DFT results

compound, space group, method, result
copper scandium gallium oxide Cu2ScGaO4, "P-3m1, no. 164", AM05+U, volume of the unit cell (Z = 1) 94.44 Å³
InSc intermetallic, "P4/mmm, no. 123", HSE06 hybrid DFT, cell volume V (Z = 1) 44.76 Å³; volume per atom 22.38 Å³
strontium calcium titanium oxide SrCaTi2O6, "I-42m, no. 121", DFT (PBEsol), volume of the unit cell 228.9 Å³; number of formula units Z 2
Sc2Fe3Al, R-3m, r2SCAN meta-GGA, "unit cell volume (hexagonal axes, Z = 3) 275.9 Å³; volume per atom 15.33 Å³"
PbGe3Si2N8, R-3m, r2SCAN meta-GGA, "conventional cell volume (hexagonal axes, Z = 3) 428.1 Å³"
TaMo6 intermetallic, "R-3m, no. 166", MACE-MPA-0 (machine-learned potential), unit-cell volume (hexagonal axes) 336.0 Å³; number of atoms in the cell 21
potassium ytterbium silicide K2Yb5Si12, "P-4m2, no. 115", r²SCAN+rVV10, unit cell volume (19 atoms) 388.7 Å³
MoCu2 intermetallic, "Fd-3m, no. 227", EAM (force field), unit cell volume 323.1 Å³; number of atoms in the cell 24
mercury indium selenide HgIn2Se2, "P-6m2, no. 187", r²SCAN+rVV10, cell volume (5 atoms) 154.1 Å³; volume per atom 30.82 Å³
Te2Se, "P-3m1, no. 164", rev-vdW-DF2, conventional cell volume 86.28 Å³; number of atoms in the cell 3; volume per atom 28.76 Å³
Au2Al2SSe3, C2, rSCAN, volume of the conventional unit cell (16 atoms) 375.9 Å³
cubic rubidium cadmium fluoride, -, PBE+D4, unit cell volume 89.84 Å³; number of formula units Z 1